DFT results

TlSe-type TlInTe2 [#140], with the lattice vectors of TlInSe2
functional: DFT (PBEsol)
DOS within ~0.2 eV of EF: 0.060 states/eV per atom

rhombohedral copper zinc scandium fluoride (CuZnScF6) [#146]
functional: r2SCAN meta-GGA
volume per atom: 13 Å3/atom

α-quartz SiO2
functional: DFT (PBEsol)
E_f: -2.9 eV/atom
experiment: formation enthalpy -910.7 kJ/mol (alpha quartz, single crystal, 298.15 K)

tetragonal potassium manganese copper arsenide (KMn2CuAs2) [#139]
functional: r2SCAN meta-GGA
E_f: -0.4 eV/atom